Ni(111) on top of rock salt-type NaCl(001) by r2SCAN+rVV10 => interface spacing 2.69 Å
tetragonal Pt1 Si2 Zr2 in P4/mbm, tetragonal, (100) surface, 9.5 Å slab by r2SCAN+SOC => E_surf 1.96 J/m^2
monoclinic Ag1 Mg2 Sr8 in C2/m, monoclinic by DFT-r2SCAN => ⟨V_Bader⟩(Sr) 31.9 Å^3, ⟨V_Bader⟩(Mg) 78.8 Å^3, ⟨V_Bader⟩(Ag) 69.1 Å^3
tetragonal Al1 Ca2 Ni7 P3 in I-4m2, tetragonal by DFT-r2SCAN => Ca-3d N(EF) per eV per Ca atom 0.16, Ni-3d N(EF) per eV per Ni atom 0.60, Al-3p N(EF) per eV per Al atom 0.25, P-3p N(EF) per eV per P atom 0.33